DFT results

| compound | space group | system | functional | remark | result |
|---|---|---|---|---|---|
| Ag3SbS4 | Pmn21, no. 31 | electron transport | HSE06 + SOC | - | maximum PF/τ at 300 K 1.6 ×10¹⁰ W/(m K² s); maximum PF/τ at 600 K 4.4 ×10¹⁰ W/(m K² s); maximum PF/τ at 900 K 7.6 ×10¹⁰ W/(m K² s) |
| HoCuPb | P63mc, no. 186 | p-type carriers | r2SCAN + SOC | The undoped crystal's own electrons and holes change the coefficient by 10 μV/K or more up to 10²⁰ per cm³ at 300 K, up to 10²⁰ at 600 K and up to 10²¹ at 900 K, and the second set's often at heavier doping and lower temperature too. Those values, of which some even have their sign reversed, hang on the overlap, and on giving electrons and holes the same relaxation time. r2SCAN can close a real gap. In the DFT code and without spin-orbit coupling, HSE06 gives these bands no gap | maximum PF/τ at 300 K 0.21 ×10¹⁰ W/(m K² s); maximum PF/τ at 600 K 0.55 ×10¹⁰ W/(m K² s); maximum PF/τ at 900 K 0.67 ×10¹⁰ W/(m K² s) |
| ZnZr(SO4)3 | R3c, no. 161 | p-type carriers | r2SCAN + SOC | The holes are so heavy that they may hop rather than move in bands, which the calculation assumes | maximum PF/τ at 300 K 7.9 ×10¹⁰ W/(m K² s); maximum PF/τ at 600 K 7.8 ×10¹⁰ W/(m K² s); maximum PF/τ at 900 K 7.3 ×10¹⁰ W/(m K² s) |
| Ba(C2H2O4)(C2O4)·2H2O | C2/c, no. 15 | electron transport | r2SCAN + SOC | The electrons are so heavy that they may hop rather than move in bands, which the calculation assumes | maximum PF/τ at 300 K 6.4 ×10¹⁰ W/(m K² s); maximum PF/τ at 600 K 5.1 ×10¹⁰ W/(m K² s); maximum PF/τ at 900 K 3.9 ×10¹⁰ W/(m K² s) |
| AuAlS2 | R-3m, no. 166 | p-type carriers | HSE06 + SOC | - | maximum PF/τ at 300 K 27 ×10¹⁰ W/(m K² s); maximum PF/τ at 600 K 92 ×10¹⁰ W/(m K² s); maximum PF/τ at 900 K 140 ×10¹⁰ W/(m K² s) |
| GaH2P3O10·2H2O | P2/c, no. 13 | electron transport | HSE06 + SOC | - | maximum PF/τ at 300 K 3.0 ×10¹⁰ W/(m K² s); maximum PF/τ at 600 K 8.3 ×10¹⁰ W/(m K² s); maximum PF/τ at 900 K 15 ×10¹⁰ W/(m K² s) |
| beta-MgMoO4 | C2/m | electrons | r2SCAN + SOC | - | maximum PF/τ at 300 K 6.5 ×10¹⁰ W/(m K² s); maximum PF/τ at 600 K 9.5 ×10¹⁰ W/(m K² s); maximum PF/τ at 900 K 10 ×10¹⁰ W/(m K² s) |
| HoSe2 | P4/nmm, no. 129 | electron transport | r2SCAN + SOC | The undoped crystal's own electrons and holes change the coefficient by 10 μV/K or more up to 10²¹ per cm³ at 300 K, up to 10²¹ at 600 K and up to 10²¹ at 900 K, and the second set's often at heavier doping and lower temperature too. Those values, of which some even have their sign reversed, hang on the overlap, and on giving electrons and holes the same relaxation time. r2SCAN can close a real gap | maximum PF/τ at 300 K 2.4e-05 ×10¹⁰ W/(m K² s) |
| ordered Mg0.5Zn0.5Se | P-4m2, no. 115 | p-type carriers | HSE06 + SOC | - | maximum PF/τ at 300 K 8.2 ×10¹⁰ W/(m K² s); maximum PF/τ at 600 K 27 ×10¹⁰ W/(m K² s); maximum PF/τ at 900 K 53 ×10¹⁰ W/(m K² s) |
| TaO2F | Imma | electrons | HSE06 + SOC | - | maximum PF/τ at 300 K 19 ×10¹⁰ W/(m K² s); maximum PF/τ at 600 K 55 ×10¹⁰ W/(m K² s); maximum PF/τ at 900 K 93 ×10¹⁰ W/(m K² s) |
| Sr2Sb | I4/mmm | holes | r2SCAN + SOC | The undoped crystal's own electrons and holes change the coefficient by 10 μV/K or more up to 10²⁰ per cm³ at 300 K, up to 10²¹ at 600 K and up to 10²¹ at 900 K, and the second set's often at heavier doping and lower temperature too. Those values, of which some even have their sign reversed, hang on the overlap, and on giving electrons and holes the same relaxation time. r2SCAN can close a real gap | maximum PF/τ at 300 K 2.7 ×10¹⁰ W/(m K² s); maximum PF/τ at 600 K 1.2 ×10¹⁰ W/(m K² s); maximum PF/τ at 900 K 0.45 ×10¹⁰ W/(m K² s) |
| YNbPt2Sn2 | Pmn21, no. 31 | p-type carriers | r2SCAN + SOC | The undoped crystal's own electrons and holes change the coefficient by 10 μV/K or more up to 10¹⁸ per cm³ at 600 K and up to 10¹⁹ at 900 K, and the second set's often at heavier doping and lower temperature too. Those values, of which some even have their sign reversed, hang on the gap, and on giving electrons and holes the same relaxation time. HSE06 gives these bands a gap of 0.93 eV | maximum PF/τ at 300 K 6.4 ×10¹⁰ W/(m K² s); maximum PF/τ at 600 K 12 ×10¹⁰ W/(m K² s); maximum PF/τ at 900 K 19 ×10¹⁰ W/(m K² s) |
| AuNb(PO4)2 | C2/m | electrons | r2SCAN + SOC | - | highest power factor normalised by the relaxation time at 300 K with a Seebeck coefficient of magnitude no less than 100 microvolts per K 6.2 ×10¹⁰ W/(m K² s) |
| RbCu2VS4 | Ama2, no. 40 | p-type carriers | r2SCAN + SOC | The undoped crystal's own electrons and holes change the coefficient by 10 μV/K or more up to 10¹⁸ per cm³ at 900 K, and the second set's often at heavier doping and lower temperature too. Those values hang on the gap, and on giving electrons and holes the same relaxation time. r2SCAN usually makes a gap too narrow | maximum PF/τ at 300 K 20 ×10¹⁰ W/(m K² s); maximum PF/τ at 600 K 35 ×10¹⁰ W/(m K² s); maximum PF/τ at 900 K 40 ×10¹⁰ W/(m K² s) |
| Y4Ti3O12 | P-1, no. 2 | p-type carriers | HSE06 + SOC | - | maximum PF/τ at 300 K 5.7 ×10¹⁰ W/(m K² s); maximum PF/τ at 600 K 7.7 ×10¹⁰ W/(m K² s); maximum PF/τ at 900 K 7.7 ×10¹⁰ W/(m K² s) |
| BiTeSe | C2/m, no. 12 | electron transport | HSE06 + SOC | - | highest power factor normalised by the relaxation time at 300 K with a Seebeck coefficient of magnitude no less than 100 microvolts per K 4.8 ×10¹⁰ W/(m K² s) |
| AgP2 (silver diphosphide) | P21/c, no. 14 | p-type carriers | r2SCAN + SOC | The undoped crystal's own electrons and holes change the coefficient by 10 μV/K or more up to 10¹⁸ per cm³ at 900 K, and the second set's often at heavier doping and lower temperature too. Those values hang on the gap, and on giving electrons and holes the same relaxation time. r2SCAN usually makes a gap too narrow. HSE06 gives these bands a gap of 1.23 eV | maximum PF/τ at 300 K 9.4 ×10¹⁰ W/(m K² s); maximum PF/τ at 600 K 29 ×10¹⁰ W/(m K² s); maximum PF/τ at 900 K 49 ×10¹⁰ W/(m K² s) |
| Cs2LiScCl6 | R-3m, no. 166 | electron transport | HSE06 + SOC | The electrons are so heavy that they may hop rather than move in bands, which the calculation assumes | maximum PF/τ at 300 K 9.8 ×10¹⁰ W/(m K² s); maximum PF/τ at 600 K 10 ×10¹⁰ W/(m K² s); maximum PF/τ at 900 K 9.1 ×10¹⁰ W/(m K² s) |
| InTiSbO6 | P-31c, no. 163 | p-type carriers | HSE06 + SOC | - | maximum PF/τ at 300 K 27 ×10¹⁰ W/(m K² s); maximum PF/τ at 600 K 34 ×10¹⁰ W/(m K² s); maximum PF/τ at 900 K 35 ×10¹⁰ W/(m K² s) |
| monoclinic Cu2SiS3 | Cc, no. 9 | p-type carriers | r2SCAN + SOC | - | maximum PF/τ at 300 K 18 ×10¹⁰ W/(m K² s); maximum PF/τ at 600 K 37 ×10¹⁰ W/(m K² s); maximum PF/τ at 900 K 50 ×10¹⁰ W/(m K² s) |
| Sr4RhNbO8 | Cmmm | electrons | r2SCAN + SOC | - | maximum PF/τ at 300 K 9.0 ×10¹⁰ W/(m K² s); maximum PF/τ at 600 K 17 ×10¹⁰ W/(m K² s); maximum PF/τ at 900 K 24 ×10¹⁰ W/(m K² s) |
| Ba2SrSnS4 | Imma, no. 74 | electron transport | r2SCAN + SOC | - | highest power factor normalised by the relaxation time at 300 K with a Seebeck coefficient of magnitude no less than 100 microvolts per K 3.8 ×10¹⁰ W/(m K² s); highest power factor normalised by the relaxation time at 600 K with a Seebeck coefficient of magnitude no less than 100 microvolts per K 26 ×10¹⁰ W/(m K² s) |
| RuSbAs | Pmn21, no. 31 | electron transport | r2SCAN + SOC | The undoped crystal's own electrons and holes change the coefficient by 10 μV/K or more up to 10¹⁹ per cm³ at 600 K and up to 10²⁰ at 900 K, and the second set's often at heavier doping and lower temperature too. Those values, of which some even have their sign reversed, hang on the gap, and on giving electrons and holes the same relaxation time. r2SCAN usually makes a gap too narrow. HSE06 gives these bands a gap of 0.72 eV | highest power factor normalised by the relaxation time at 600 K with a Seebeck coefficient of magnitude no less than 100 microvolts per K 28 ×10¹⁰ W/(m K² s) |
| BaYCuTeSe2 | Cmcm, no. 63 | electron transport | HSE06 + SOC | - | maximum PF/τ at 300 K 3.8 ×10¹⁰ W/(m K² s); maximum PF/τ at 600 K 10 ×10¹⁰ W/(m K² s); maximum PF/τ at 900 K 18 ×10¹⁰ W/(m K² s) |